Simulation summary

Heusler ScPd2Ga, He_i by r2SCAN (remark: in a cell of 16 atoms) -> binding energy of one added He atom -3.04 eV, volume that one added He atom takes up 16.6 Å³